First-principles data

According to r2SCAN with HSE06 band edges, a cadmium vacancy (V_Cd) in Cd3ZnO4 (Pmn21, no. 31) (site 2a at 0 0.16 0) (remark: further charges may be stable) has an unpaired electron count at charge +2 of 0.00, an unpaired electron count at charge -1 of 1 and an unpaired electron count at charge -2 of 0.00.
At the r2SCAN with HSE06 band edges level, a germanium substitutional on aluminum (Ge_Al) in beta-aluminium fluoride (site 8d at 0.25 0.25 0) shows an unpaired electron count at charge +1 of 0.00, an unpaired electron count at charge 0 of 1 and an unpaired electron count at charge -1 of 0.00.
At the r2SCAN with HSE06 band edges level, a nitrogen substitutional on oxygen (N_O) in In3GaO6 (R-3, no. 148) (site 18f at 0.02 0.2 0.4) (remark: further charges may be stable) shows an unpaired electron count at charge +3 of 0.00, an unpaired electron count at charge 0 of 1 and an unpaired electron count at charge -1 of 0.00.
According to r2SCAN with HSE06 band edges, a gallium vacancy (V_Ga) in Ca6GaN5 (P63/mcm, no. 193) has an unpaired electron count at charge +3 of 0.00 and an unpaired electron count at charge +2 of 1.
At the r2SCAN with HSE06 band edges level, an oxygen vacancy (V_O) in Ba2Y2O5 (C2/m, no. 12) (site 2a at 0 0 0) (remark: further charges may be stable) shows an unpaired electron count at charge +2 of 0.00, an unpaired electron count at charge +1 of 1 and an unpaired electron count at charge 0 of 0.00.
According to r2SCAN with HSE06 band edges, a zinc vacancy (V_Zn) in MgZnS2 (P-4m2, no. 115) (remark: further charges may be stable) has an unpaired electron count at charge +2 of 0.00, an unpaired electron count at charge 0 of 0.00, an unpaired electron count at charge -1 of 1 and an unpaired electron count at charge -2 of 0.00.
At the r2SCAN with HSE06 band edges level, a carbon substitutional on oxygen (C_O) in AgSO3F (silver(I) fluorosulfate) (P21, no. 4) (site 2a at 0.49 0.76 0.25) shows an unpaired electron count at charge +1 of 1, an unpaired electron count at charge 0 of 2, an unpaired electron count at charge -1 of 1 and an unpaired electron count at charge -2 of 0.00.
According to r2SCAN with HSE06 band edges, a nitrogen substitutional on sulfur (N_S) in CuZn2GaS4 (I-42m, no. 121) (remark: further charges may be stable) has an unpaired electron count at charge 0 of 1 and an unpaired electron count at charge -1 of 0.00.
At the r2SCAN+rVV10 with HSE06 band edges level, a tellurium vacancy (V_Te) in MoTe2 (molybdenum ditelluride) (P-6m2, no. 187) (site 2h at 1/3 2/3 0.06) shows an unpaired electron count at charge 0 of 0.00, an unpaired electron count at charge -1 of 1 and an unpaired electron count at charge -2 of 0.00.
At the r2SCAN with HSE06 band edges level, interstitial Sr in SrB2O4 (Pbcn) (remark: further charges may be stable) shows an unpaired electron count at charge +2 of 0.00, an unpaired electron count at charge +1 of 1 and an unpaired electron count at charge 0 of 0.00.
According to r2SCAN with HSE06 band edges, gallium on the nitrogen site (Ga_N) in beta-gallium(III) nitride (remark: further charges may be stable) has an unpaired electron count at charge +4 of 0.00, an unpaired electron count at charge +1 of 1 and an unpaired electron count at charge -1 of 1.
According to r2SCAN with HSE06 band edges, a zirconium substitutional on carbon (Zr_C) in Si2(CN2)N2 (Aea2, no. 41) (remark: further charges may be stable) has an unpaired electron count at charge +2 of 0.00, an unpaired electron count at charge +1 of 1 and an unpaired electron count at charge 0 of 0.00.
According to r2SCAN with HSE06 band edges, an aluminum substitutional on magnesium (Al_Mg) in β-magnesium pyrovanadate (site 2i at 0.01 0.29 0.08) (remark: further charges may be stable) has an unpaired electron count at charge +1 of 0.00 and an unpaired electron count at charge 0 of 1.
According to r2SCAN+rVV10 with HSE06 band edges, Fe on V's site in Tl3VSe4 (I-43m) (remark: further charges may be stable) has an unpaired electron count at charge +3 of 0.00, an unpaired electron count at charge +1 of 2, an unpaired electron count at charge 0 of 3, an unpaired electron count at charge -1 of 4 and an unpaired electron count at charge -2 of 5.
At the r2SCAN+rVV10 with HSE06 band edges level, a tellurium vacancy (V_Te) in MgCdTe2 (Cm, no. 8) (site 2a at 0.31 0 0.44) shows an unpaired electron count at charge +2 of 0.00, an unpaired electron count at charge 0 of 0.00, an unpaired electron count at charge -1 of 1 and an unpaired electron count at charge -2 of 0.00.
According to r2SCAN with HSE06 band edges, interstitial S in MgIn2S4 (Fd-3m) (remark: further charges may be stable) has an unpaired electron count at charge +4 of 0.00, an unpaired electron count at charge +2 of 0.00, an unpaired electron count at charge +1 of 1 and an unpaired electron count at charge 0 of 0.00.
At the r2SCAN+rVV10 with HSE06 band edges level, a tin substitutional on arsenic (Sn_As) in CsAsSe2 (Pbca, no. 61) (remark: further charges may be stable) shows an unpaired electron count at charge 0 of 1 and an unpaired electron count at charge -1 of 0.00.
At the r2SCAN with HSE06 band edges level, a fluorine interstitial (F_i) in Sr6Al7O16F (I-42d, no. 122) (remark: further charges may be stable) shows an unpaired electron count at charge 0 of 1 and an unpaired electron count at charge -1 of 0.00.
At the r2SCAN with HSE06 band edges level, a lanthanum substitutional on barium (La_Ba) in Ba2TiSnO6 (Fm-3m, no. 225) (remark: further charges may be stable) shows an unpaired electron count at charge +1 of 0.00 and an unpaired electron count at charge 0 of 1.
At the r2SCAN with HSE06 band edges level, interstitial O in Sm(SeO3)Cl (Pnma) (remark: further charges may be stable) shows an unpaired electron count at charge +2 of 2, an unpaired electron count at charge 0 of 0.00, an unpaired electron count at charge -1 of 1 and an unpaired electron count at charge -2 of 0.00.
According to r2SCAN+rVV10 with HSE06 band edges, a tin substitutional on antimony (Sn_Sb) in cubic potassium cesium antimonide has an unpaired electron count at charge +1 of 2, an unpaired electron count at charge 0 of 1 and an unpaired electron count at charge -1 of 0.00.
According to r2SCAN with HSE06 band edges, an oxygen vacancy (V_O) in low-temperature La2WO6 (site 4a at 0.17 0.3 0.25) (remark: further charges may be stable) has an unpaired electron count at charge +2 of 0.00, an unpaired electron count at charge +1 of 1 and an unpaired electron count at charge 0 of 0.00.
According to r2SCAN with HSE06 band edges, vanadium on the calcium site in Ca2VO4Cl (Pbcm, no. 57) (site 4d at 0.36 0.53 0.25) has an unpaired electron count at charge +3 of 0.00, an unpaired electron count at charge +2 of 1, an unpaired electron count at charge +1 of 2, an unpaired electron count at charge 0 of 3 and an unpaired electron count at charge -1 of 4.
According to r2SCAN with HSE06 band edges, an aluminum substitutional on germanium (Al_Ge) in Na2Ga2GeO6 (C2/m, no. 12) (remark: further charges may be stable) has an unpaired electron count at charge 0 of 1 and an unpaired electron count at charge -1 of 0.00.